First-principles data

1. Sr₂PdGaN (P2₁/m, monoclinic): r2SCAN Vzz at the Ga nucleus -14.5 ×10²¹ V/m², ηQ(Ga) 0.95, Ga NQCC (absolute value) 59.9 MHz, position of the highest-frequency peak in the gallium NQR spectrum 34.1 MHz, Vzz at the N nucleus 2.14 ×10²¹ V/m², ηQ(N) 0.42
2. LiSrBi (P6₃/mmc, hexagonal): SOGGA11 computed minimum direct band gap 1.038 eV
3. SnSb2Te4 (R-3m), Al substituting for Sn, 1 in 4: PET-OMat-S (machine-learned potential) (remark: doubtful: it includes the strain energy of another functional's geometry) substitution energy E_sub 0.24 eV
4. BaSr₄Ca₂ (C2/m, monoclinic): r2SCAN 11 component of the elastic stiffness tensor in Voigt notation 14.7 GPa, 12 component of the elastic stiffness tensor in Voigt notation 11.8 GPa, 13 component of the elastic stiffness tensor in Voigt notation 8.8 GPa, 22 component of the elastic stiffness tensor in Voigt notation 22.1 GPa, 23 component of the elastic stiffness tensor in Voigt notation 3.1 GPa, 33 component of the elastic stiffness tensor in Voigt notation 24.4 GPa